r²SCAN predicts that Nb5VW2 in I4/mmm has a mean Bader basin volume (Nb) of 16.5 Å³, a mean Bader basin volume (V) of 13.7 Å³ and a mean Bader basin volume (W) of 19.9 Å³.

r2SCAN+rVV10 predicts that K4Ge(P2S6)2 in C2/c, No. 15 has a hole mass (at 2° from [10−1]) of 1.9 m_e, a hole mass (at 27° from the normal to the bc plane) of 4.3 m_e and a hole mass (along b) of 7.3 m_e.

r2SCAN+U predicts that SrLaCuOsO6 in P1, No. 1 has an energy above hull of 16 meV/atom, a density of 7.69 g/cm³ and a formation energy with spin-orbit coupling of -2.278 eV/atom.

r2SCAN with HSE06 band edges gives a missing F atom in BaY2Si2O7F2 in P-1, No. 2 (Wyck. 2i, x/a = 0.35, y/b = 0.48, z/c = 0.07) (remark: further charges may be stable) a transition level above valence band (+1/0) of 5.34 eV, a transition level below conduction band (+1/0) of 1.59 eV, a transition level above valence band (0/-1) of 6.14 eV and a transition level below conduction band (0/-1) of 0.79 eV.

LDA (VWN) gives Hg2Sn2STe3 in Pmmm, No. 47 a density of states within about 0.2 eV of the Fermi level of 0.396 states/eV per atom.

EAM (force field) predicts that MoSi2-type Au2Al in I4/mmm, No. 139 ((001) biaxial strain, ε = +0.5%) has a volume of 17.4 Å³ per atom.

r²SCAN gives Sr2Zn5Ga3 in P-4m2 a colour CIELAB (L*) of 82, a colour CIELAB (a*) of 6, a colour CIELAB (b*) of 3 and a colour CIELAB (C*) of 7.

r2SCAN+rVV10 predicts that LiSrPuTe3 in P2_1/m, No. 11 has a net moment of 0.00 μB per atom.

r²SCAN gives a random alloy of Ti5Si1.5Ga1.5 in P63/mcm a mixing energy of -3.4 meV/atom, an interaction parameter of -0.037 eV per shared site, a net spin moment of 0.11 μB/atom, a density of 5.04 g/cm³ and a volume above Vegard's law of 0.0 %.

r2SCAN+rVV10 gives La8SiSb5 in I-4, No. 82 an electrons per atom (filled shells, La 5d) of 2.2, a band centre from the Fermi level (filled shells, La 5d) of -2.05 eV, an electrons per atom (filled shells, La 4f) of 0.1, a band centre from the Fermi level (filled shells, La 4f) of -1.67 eV, an electrons per atom (filled shells, Si 3p) of 3.0 and a band centre from the Fermi level (filled shells, Si 3p) of -1.58 eV.

r²SCAN predicts that As2TeSe2 in C2/m, No. 12 has a shear modulus of 12 GPa and a Young's modulus of 30 GPa.

rVV10 gives Sn2PtS4Se2 in C2/m, No. 12 ((100) biaxial strain, ε = +0.5%) a lowest optical phonon at the zone centre (negative if imaginary) of 51.38 cm⁻¹.